Computed values

Calculations on Cr$_2$TaNbO$_8$ (chromium tantalum niobium oxide) (Imm2) with HSE06 (remark: other calculations of this phase find no net moment) yield a magnetic moment of 6.0 μB/formula unit.